Formula & Space group & System & Functional & Remark & Number of singly occupied orbitals in the +1 charge state & Number of singly occupied orbitals in the -2 charge state & Number of singly occupied orbitals in the -3 charge state \\
\hline
Ta$_{2}$O$_{9}$Te$_{2}$ & P2$_{1}$/c & W-for-Ta substitution, 4e Wyckoff site, (x, y, z) = (0.37, 0.0, 0.6) & r²SCAN with HSE06 band edges & further charges may be stable & 0.00 & 1 & 0.00 \\